La2Rh3CuP4 [P-4m2]; r²SCAN; nearest-neighbour bond length d(Rh–P): 2.35 Å; nearest-neighbour bond length d(Cu–P): 2.46 Å; nearest-neighbour bond length d(La–P): 3.15 Å
Ra2GdTaO6 [Fm-3m]; r²SCAN; nearest-neighbour bond length d(Ta–O): 2.00 Å; nearest-neighbour bond length d(Gd–O): 2.29 Å; nearest-neighbour bond length d(Ra–O): 3.04 Å
FeTi3S6 [R-3]; r²SCAN; nearest-neighbour bond length d(Ti–S): 2.44 Å; nearest-neighbour bond length d(Fe–S): 2.45 Å
Li3Tb2YS6 [C2/m]; r²SCAN; nearest-neighbour bond length d(Li–S): 2.73 Å; nearest-neighbour bond length d(Y–S): 2.73 Å; nearest-neighbour bond length d(Tb–S): 2.74 Å